First-principles data

Q: What does r2SCAN give for Hf4MoGe3 (space group I4/mcm, #140)?
A: The permittivity at 633 nm (ε1) is 3.5 and the permittivity at 633 nm (ε2) is 17.

Q: What does r2SCAN+rVV10 give for HgMnSe2 (space group R-3m, #166)?
A: The permittivity at 633 nm (ε1) is 4.7 and the permittivity at 633 nm (ε2) is 14.

Task: estimate the r2SCAN result for HfTiAs2 (space group P-3m1, #164).
Answer: permittivity at 633 nm (ε1) 0.94 and permittivity at 633 nm (ε2) 16

Task: estimate the r2SCAN result for Sc6AsSe3S2 (space group C2/m, #12).
Answer: permittivity at 633 nm (ε1) -2.5 and permittivity at 633 nm (ε2) 4.4

Task: estimate the r2SCAN result for SrIrO3 (space group C2/c, #15).
Answer: permittivity at 633 nm (ε1) 5.7 and permittivity at 633 nm (ε2) 8.8

Task: estimate the r2SCAN result for InGa5Sn (space group P4/mmm, #123).
Answer: permittivity at 633 nm (ε1) -47 and permittivity at 633 nm (ε2) 25

Q: What does r2SCAN give for Ba2InTiO6 (space group Fm-3m, #225)?
A: The permittivity at 633 nm (ε1) is 2.7 and the permittivity at 633 nm (ε2) is 0.36.

Task: estimate the r2SCAN result for CaMgIn (space group I4/mmm).
Answer: permittivity at 633 nm (ε1) -6.7 and permittivity at 633 nm (ε2) 13